{"formula": "tetragonal MgV2Ru3", "sg": "P4/mmm", "case": "neutral vanadium vacancy defect (Va_V)", "xc": "r2SCAN", "change in net magnetic moment per vacancy [Bohr magnetons]": 0.00}
{"formula": "monoclinic Ga2BNAs2", "sg": "Cm", "xc": "r2SCAN+D3(BJ)-ATM", "volume [Å^3/atom]": 15.6}
{"formula": "elpasolite Cs2KInF6", "sg": "Fm-3m", "xc": "HSE06", "calculated minimum direct band gap [eV]": 8.04, "calculated SOC-corrected band gap [eV]": 7.81}
{"formula": "In2Al3N5", "sg": "R3m", "case": "+2% biaxial strain in the (0001) plane", "xc": "r2SCAN+D3(BJ)", "energy difference ΔE with respect to the unstrained lattice [meV/atom]": 11.19, "avg. in-plane stress (+ = tension) [GPa]": 7.077}